monoclinic ZnGe13Si17P (space group No. 6) by r2SCAN -> E above hull 41 meV/atom, energy of cohesion 4.19 eV/atom, density of states at the Fermi energy 0.12 per eV per atom, band-structure Sommerfeld coefficient γ_band 9.3 mJ/(mol K²), volumetric mass density 3.73 g cm⁻³
triclinic Ga2CrS4 (space group No. 2) by r2SCAN+rVV10 -> isochoric molar heat capacity at 50 K 37.1 J/(mol K), isochoric molar heat capacity at 100 K 86.1 J/(mol K), isochoric molar heat capacity at 200 K 138.6 J/(mol K), isochoric molar heat capacity at 298 K 156.1 J/(mol K), isochoric molar heat capacity at 600 K 169.4 J/(mol K), isochoric molar heat capacity at 1000 K 172.9 J/(mol K)
hexagonal V2TiSe4Te2 (space group No. 187) by PBEsol+DMFT -> Sommerfeld coefficient γ 33.903 mJ/(mol K²)
tetragonal ordered Hf0.5Ti0.5Ga (space group No. 123) by r2SCAN -> E above hull 89 meV/atom, energy of cohesion 4.66 eV/atom, density of states at the Fermi energy 0.55 per eV per atom, band-structure Sommerfeld coefficient γ_band 2.56 mJ/(mol K²), volumetric mass density 9.03 g cm⁻³, ΔE_f with SOC -0.476 eV/atom
trigonal RhIr (space group No. 164) by PBEsol+DMFT -> Sommerfeld coefficient γ 7.638 mJ/(mol K²)
AgPdNpO6 (space group C2/c) by r2SCAN -> E above hull 69 meV/atom, energy of cohesion 4.61 eV/atom, density of states at the Fermi energy 0.23 per eV per atom, band-structure Sommerfeld coefficient γ_band 4.86 mJ/(mol K²), volumetric mass density 7.72 g cm⁻³, ΔE_f with SOC -1.496 eV/atom
tetragonal BaAu3Ga (space group No. 107) by r2SCAN -> E above hull 18 meV/atom, energy of cohesion 3.65 eV/atom, density of states at the Fermi energy 0.41 per eV per atom, band-structure Sommerfeld coefficient γ_band 4.85 mJ/(mol K²), volumetric mass density 11.25 g cm⁻³, ΔE_f with SOC -0.611 eV/atom
tetragonal Ce4ThN5 (space group No. 87) by r2SCAN -> E above hull 0.0 meV/atom, energy of cohesion 6.30 eV/atom, density of states at the Fermi energy 0.73 per eV per atom, band-structure Sommerfeld coefficient γ_band 17.3 mJ/(mol K²), volumetric mass density 8.58 g cm⁻³, ΔE_f with SOC -1.722 eV/atom
monoclinic Ti2WAl2 (space group No. 12), under an applied pressure of 15 GPa by PBEsol+DMFT -> Sommerfeld coefficient γ 9.990 mJ/(mol K²)
orthorhombic CoNi2Si6 (space group No. 71) by r2SCAN, harmonic -> high-to-low edge ratio of the lowest-lying vibrational band gap at the r2SCAN level (1 if no gap opens) 1, vibrational zero-point energy at the r²SCAN level 56.1 meV/atom, lattice vibrational entropy (r2SCAN, T = 298 K) 174.6 J/(mol K)
rhombohedral GaNb3(PO4)6 (space group No. 146) by r2SCAN -> lattice vibrational entropy at 50 K 41 J/(mol K), lattice vibrational entropy at 100 K 136 J/(mol K), lattice vibrational entropy at 200 K 354 J/(mol K), lattice vibrational entropy at 298 K 544 J/(mol K), lattice vibrational entropy at 600 K 993 J/(mol K), lattice vibrational entropy at 1000 K 1384 J/(mol K)
monoclinic VSnPtS6 (space group No. 8) by PBEsol+DMFT -> Sommerfeld coefficient γ 54.072 mJ/(mol K²)
orthorhombic Ca2CuSn3 (space group No. 25) by r2SCAN -> E above hull 81 meV/atom, energy of cohesion 3.42 eV/atom, density of states at the Fermi energy 0.29 per eV per atom, band-structure Sommerfeld coefficient γ_band 4.08 mJ/(mol K²), volumetric mass density 5.11 g cm⁻³, ΔE_f with SOC -0.450 eV/atom
tetragonal platinous sulfide (PtS) (space group No. 84) by r2SCAN, harmonic, at constant volume -> harmonic heat capacity C_V at 298 K (r2SCAN) 43.4 J/(mol K) [experimental value: PtS (cooperite (B17), P42/mmc): heat capacity 43.4 J/(mol K) (298 K)]
rhombohedral Y3Mn2Co7 (space group No. 166) by r2SCAN -> E above hull 35 meV/atom, energy of cohesion 4.45 eV/atom, density of states at the Fermi energy 0.60 per eV per atom, band-structure Sommerfeld coefficient γ_band 16.9 mJ/(mol K²), volumetric mass density 7.20 g cm⁻³
orthorhombic Y2Pd5Ga3 (space group No. 36) by r2SCAN -> E above hull 37 meV/atom, energy of cohesion 4.57 eV/atom, density of states at the Fermi energy 0.40 per eV per atom, band-structure Sommerfeld coefficient γ_band 9.5 mJ/(mol K²), volumetric mass density 8.77 g cm⁻³